We ran DFT (r2SCAN) on As2CuLa in Fmm2 and found that its lanthanum 5d occupation number per atom is 2.1, its lanthanum 4f occupation number per atom is 0.2, its centroid of the occupied La 4f PDOS (EF = 0) is -1.73 eV, its copper 3d occupation number per atom is 9.7, its centroid of the occupied Cu 3d PDOS (EF = 0) is -2.88 eV and its arsenic 4s occupation number per atom is 1.6. When Fe2HgI8K in P-1 is calculated with r²SCAN+U+rVV10, the potassium 3p occupation number per atom is 6.0, the centroid of the occupied K 3p PDOS (EF = 0) is -13.70 eV, the mercury 5d occupation number per atom is 10, the centroid of the occupied Hg 5d PDOS (EF = 0) is -6.62 eV, the iron 3d occupation number per atom is 6.2 and the centroid of the occupied Fe 3d PDOS (EF = 0) is -4.86 eV. When Au2SnTe3 in P-3m1 is calculated with r²SCAN+rVV10, the tellurium 5s occupation number per atom is 1.9, the centroid of the occupied Te 5s PDOS (EF = 0) is -11.69 eV, the tellurium 5p occupation number per atom is 4.2 and the centroid of the occupied Te 5p PDOS (EF = 0) is -3.50 eV.